Simulation summary

compound	space group	case	method	remark	static dielectric constant
gamma-Fe2WO6	-	-	r²SCAN+U and HSE06	-	40
trigonal CdZn2Te3	P3m1, No. 156	-	PBEsol	doubtful	12
rhombohedral TlGdS2	R-3m, No. 166	-	r²SCAN+rVV10 and HSE06	-	22
BaSrIn4O8	Pm	-	PBEsol	-	14
tetragonal RbAuF4	I4/mcm, No. 140	-	r²SCAN	-	4
GaO	Imm2	-0.5% uniaxial strain along [010]	r²SCAN	-	8
trigonal B2PAs	P3m1, No. 156	(0001) biaxial strain, ε = -1.2%	PBEsol	-	10
C2H8NNaO6P2	P-1	-	r²SCAN and r²SCAN+rVV10	-	4
cubic Au3TlTiS4	P-43m, No. 215	-	PBEsol	-	12
orthorhombic Pb3ZrTi2O9	Pmm2, No. 25	-	r²SCAN	-	84
monoclinic Bi4MgO9	P2/c, No. 13	-	r²SCAN	-	22
tetragonal Ba2SrMoO6	I4/m, No. 87	-	r²SCAN	has imaginary modes	31